First-principles data

With r²SCAN, we obtain for TaNb2C3 in C2/m a G-modulus of 220 GPa and a modulus of elasticity of 537 GPa. With r²SCAN, we obtain for InAl5As6 in C222 (remark: doubtful) a CBM effective mass of 0.33 m_0. With PET-OMat-S (machine-learned potential), we obtain for CuAgZnSiTe4 in I-4, no. 82 a lowest zone-center optical phonon frequency (negative if imaginary) of 42.02 1/cm. With r²SCAN+rVV10, we obtain for Ge5Te6 in R-3m a mean energy of the filled tellurium 5p states measured from the Fermi level of -2.89 eV. Calculations on BaHo2CuO5 in Pnma with r²SCAN yield a mean on-site force constant Φii of Ba of 99 N/m, a mean on-site force constant Φii of Ho of 249 N/m, a mean on-site force constant Φii of Cu of 212 N/m and a mean on-site force constant Φii of O of 153 N/m. With r²SCAN+rVV10, we obtain for CuInZrTe3 in Cmcm, no. 63 a g(EF) of 0.036 per eV per atom. With r²SCAN shifted to the HSE06 gap, we obtain for Na3Sc3RuO8 in R-3m a refractive index at 589 nm (E ⊥ c) of 2.15 and a RI at 589 nm (along c) of 1.88. With HSE06, we obtain for Cl substituting for P in SrGaP in Pnma (1 in 8) a calculated E_gap (HOMO-LUMO) of 0.000 eV.